## rhombohedral FeScF₆ [R3̄]
r²SCAN+U results
average Fe Bader charge: 2.19 e
average Sc Bader charge: 2.29 e
average F Bader charge: -0.75 e

## hexagonal molybdenum monophosphide, (0001) in-plane biaxial strain of +1%
optB88-vdW results
in-plane ρ0 × λ (⊥ c): 12.99 10⁻¹⁶ Ω m²
c-axis resistivity–mean free path product: 9.262 10⁻¹⁶ Ω m²
elastic strain energy: 3.098 meV atom⁻¹
average in-plane stress (σxx + σyy)/2 (tensile > 0): 3.538 GPa

## orthorhombic Rb₆NaLa₃Th₂O₁₂ [Pnnm]
DFT (r2SCAN) results
magnetic moment: 0.00 μ_B/atom

## tetragonal NbRh₂Zn [I4/mmm]
PET-OMat-S (machine-learned potential) results
bulk modulus: 203 GPa

## orthorhombic Mg₂ZnF₆ [Pnnm], positive charge carriers (holes)
r²SCAN + spin-orbit coupling results
remark: The holes are so heavy that they may hop rather than move in bands, which the calculation assumes
Seebeck coefficient S at T = 600 K and doping concentration 1e+18 cm⁻³: 839 μV K⁻¹
Seebeck coefficient S at T = 600 K and doping concentration 1e+19 cm⁻³: 640 μV K⁻¹
Seebeck coefficient S at T = 600 K and doping concentration 1e+20 cm⁻³: 442 μV K⁻¹
Seebeck coefficient S at T = 600 K and doping concentration 1e+21 cm⁻³: 241 μV K⁻¹

## C4H12Cl2FeO4 [P21/c]
hybrid DFT (HSE06) results
theoretical Eg: 4.10 eV

## half-Heusler TbPtSb
DFT (r2SCAN) results
DOS effective mass md* of the conduction band: 0.063 mₑ
CB effective density of states at 300 K: 4e+17 cm⁻³
energy offset of the second conduction band from the first: 1.12 eV
effective mass of holes: 0.24 mₑ
mdh*: 0.79 mₑ
valence band effective density of states Nv at 300 K: 1.8e+19 cm⁻³

## monoclinic PdAsSe [P2₁/c]
DFT (r2SCAN) results
Pd 4d contribution to N(EF) in states per eV per Pd atom: 0.42
As 4s contribution to N(EF) in states per eV per As atom: 0.099
As 4p contribution to N(EF) in states per eV per As atom: 0.31
Se 4p contribution to N(EF) in states per eV per Se atom: 0.36

## tetragonal NdCuSb₂ [P4/nmm]
DFT (r2SCAN) results
reflectance (λ = 450 nm): 47 %
reflectance (λ = 550 nm): 47 %
reflectance (λ = 633 nm): 49 %
reflectance (λ = 650 nm): 49 %

## hexagonal LaSiO₃F [P6̄2c]
r²SCAN + spin-orbit coupling results
valence-band spin splitting: 0.00 meV
conduction-band spin splitting Δc: 0.00 meV

## film of V(110) (Im3̄m) on Cu₂O(110) (Pn3̄m)
r²SCAN+rVV10 results
minimum atom–atom distance between film and substrate: 1.85 angstrom
interface dipole potential: 0.445 eV

## triclinic Na₂YCuI₅Br [P1]
DFT (r2SCAN) results
E_form: -1.46 eV atom⁻¹

## orthorhombic CoIr₆Ga₅ [Immm]
DFT (r2SCAN) results
abs(m_spin) on Co (SOC): 2.07 μB
abs(m_spin) on Ir (SOC): 0.11 μB
total spin moment (SOC included): 2.62 μB per formula unit

## tetragonal MgBeSn₂As₄ [I4̄], electron carriers
r²SCAN + spin-orbit coupling results
remark: The undoped crystal's own electrons and holes change the coefficient by 10 μV/K or more up to 10¹⁸ per cm³ at 900 K, and the second set's often at heavier doping and lower temperature too. Those values hang on the gap, and on giving electrons and holes the same relaxation time. r2SCAN usually makes a gap too narrow. HSE06 gives these bands a gap of 1.20 eV
Seebeck coefficient S at T = 300 K and doping concentration 1e+18 cm⁻³: -378 μV K⁻¹
Seebeck coefficient S at T = 300 K and doping concentration 1e+19 cm⁻³: -193 μV K⁻¹
Seebeck coefficient S at T = 300 K and doping concentration 1e+20 cm⁻³: -65 μV K⁻¹
Seebeck coefficient S at T = 300 K and doping concentration 1e+21 cm⁻³: -36 μV K⁻¹

## film of Ba₄Sb₂O(101) (I4/mmm) on Si₂N₂O(100) (Cmc2₁), coincidence cell 2
r²SCAN+rVV10 results
minimum atom–atom distance between film and substrate: 1.61 angstrom

## cubic VRuAs [F4̄3m], substitutional selenium on the arsenic site (Se(As))
r²SCAN with HSE06 band edges results
remark: further charges may be stable
(+/0) donor level above the valence band: 1.16 eV
(+/0) donor level below the conduction band: 0.01 eV

## rhombohedral Rb₂Pb(SeO₄)₂ [R3̄m], positive charge carriers (holes)
r²SCAN + spin-orbit coupling results
Seebeck coefficient S at T = 900 K and doping concentration 1e+18 cm⁻³: 789 μV K⁻¹
Seebeck coefficient S at T = 900 K and doping concentration 1e+19 cm⁻³: 591 μV K⁻¹
Seebeck coefficient S at T = 900 K and doping concentration 1e+20 cm⁻³: 392 μV K⁻¹
Seebeck coefficient S at T = 900 K and doping concentration 1e+21 cm⁻³: 189 μV K⁻¹

## tetragonal WRh₂Zn [P4/mmm]
DFT (r2SCAN) results
imaginary part of the dielectric constant due to interband transitions at 0.5 eV: 30
imaginary part of the dielectric constant due to interband transitions at 0.75 eV: 28
imaginary part of the dielectric constant due to interband transitions at 1 eV: 28
imaginary part of the dielectric constant due to interband transitions at 1.25 eV: 27
imaginary part of the dielectric constant due to interband transitions at 1.5 eV: 29
imaginary part of the dielectric constant due to interband transitions at 2 eV: 25

## monoclinic MgCd₂Hg₄Te₇ [Cm], substitutional selenium on the tellurium site (Se(Te)) (next to 3 Cd and 1 Hg), substitution level 1/21
MS-B86bl results
remark: doubtful: it includes the strain energy of another functional's geometry
ΔE_sub: -0.10 eV

## orthorhombic Mg₂CdZn₂Se₅ [Imm2]
r²SCAN+rVV10 results
EFG tensor eigenvalue Vzz for Zn: 0.82 ×10²¹ V/m²
Zn quadrupolar asymmetry parameter ηQ: 0.55
magnitude of the Zn quadrupole coupling constant: 2.43 MHz
frequency of the uppermost Zn NQR line: 0.692 MHz

## orthorhombic La₃Rh₂Zn₉ [Immm]
DFT (r2SCAN) results
per-atom electron population of the occupied Zn(3d) states: 10
centre of gravity of the occupied Zn 3d states with respect to the Fermi energy: -7.39 eV

## hexagonal Y₃CoAl₃Sn₂ [P6̄2m]
DFT (r2SCAN) results
density of states at the Fermi level: 0.32 per eV per atom

## trigonal CsCdCoH₆ [P312], external pressure of 3 GPa
DFT-PBEsol results
theoretical Eg: 1.80 eV

## rhombohedral Na₄CeHo₃S₈ [R3̄m]
DFT (r2SCAN) results
site-projected moment m(Ce), neglecting Ho-4f moments: 0.99 μB

## monoclinic SrRuPb₂O₆ [P2₁/c]
hybrid DFT (HSE06) results
magnetic moment: 0.20 μ_B/atom

## LaVN3 [P1]
DFT (r2SCAN) results
energy above the convex hull: 52 meV atom⁻¹
cohesive energy: 5.85 eV atom⁻¹
volumetric mass density: 5.98 g cm⁻³

## orthorhombic Si₂CN₄ [Aea2], ε_[100] = +1.2%, uniaxial
GFN1-xTB (tight binding) results
minimum optical phonon frequency ω_min at the Γ point (imaginary modes negative): 124.1 cm^-1

## tetragonal CuAu₄Zn₅ [P4/mmm]
DFT (r2SCAN) results
plasma frequency ωp: 8.33 eV
Fermi velocity vF (rms): 13.3 ×10⁵ m/s
interconnect figure of merit ρλ: 9.64 ×10⁻¹⁶ Ω m²
lowest free-carrier plasma energy: 7.84 eV
largest principal value of ωp: 8.56 eV
resistivity scaling figure of merit ρλ for the best axis: 9.04 ×10⁻¹⁶ Ω m²

## orthorhombic CaAgAsO₄ [Cmcm], positive charge carriers (holes)
HSE06 + spin-orbit coupling results
peak thermoelectric power factor per relaxation time at 300 K: 23 ×10¹⁰ W/(m K² s)
peak thermoelectric power factor per relaxation time at 600 K: 50 ×10¹⁰ W/(m K² s)
peak thermoelectric power factor per relaxation time at 900 K: 65 ×10¹⁰ W/(m K² s)

## ScCo4Sn4Ge2 [I-42m]
DFT (r2SCAN) results
average spin moment per Co atom including induced moments: 0.27 μB

## film of TiSi(110) (Pnma) on Ir₃Ge₇(110) (Im3̄m)
r²SCAN+rVV10 results
W_sep: 2.62 J/m²
minimum atom–atom distance between film and substrate: 2.39 angstrom
V_CPD: -0.685 eV

## monoclinic C₇H₇NO₆Zn [C2/c]
r²SCAN+rVV10 results
remark: without LO-TO splitting
highest-frequency Γ mode without LO–TO splitting: 3400 cm^-1